Calculated properties

- Ti4C3N (Pm-3m, no. 221): MS2 conventional cell volume 79.51 Å³, number of atoms in the cell 8
- TiP2O6F2 (P-3, no. 147): r2SCAN+D3(BJ) conventional cell volume 139.8 Å³, number of atoms in the cell 11
- SmGd2AlN (P4/mmm, no. 123): PET-OMat-S (machine-learned potential) conventional cell volume (5 atoms) 115.2 Å³
- CoNi5 (P4/mmm, no. 123): PET-OMat-S (machine-learned potential) conventional cell volume (6 atoms) 64.63 Å³
- La3Si2C2 (I4/mmm, no. 139): hybrid DFT (HSE06) conventional cell volume (14 atoms) 300.6 Å³
- Ca2N (R-3m): DFT (PBEsol) conventional cell volume (hexagonal axes) 209.2 Å³, number of formula units Z 3
- CaMg30HfO32 (P4/mmm, no. 123): DFT (r2SCAN) conventional cell volume (Z = 1) 618.2 Å³
- LiFe3Co2O8 (R3m, no. 160): PBE+U conventional cell volume (hexagonal axes, Z = 3) 438.1 Å³, volume per atom 10.43 Å³
- In2AlN2 (I-4m2, no. 119): DFT (r2SCAN) conventional cell volume 151.6 Å³, number of atoms in the cell 10
- DyNbO4 (C2/c): HISS conventional cell volume 293.5 Å³, number of atoms in the cell 24
- SrN3I (P21/m, no. 11): PET-MAD-S 1.6+D3(BJ) (machine-learned potential) conventional cell volume (10 atoms) 202.3 Å³, volume per atom 20.23 Å³
- ordered In0.75Al0.25P0.5Sb0.5 (P3m1, no. 156): DFT-LDA conventional cell volume 221.8 Å³, number of atoms in the cell 8, volume per atom 27.73 Å³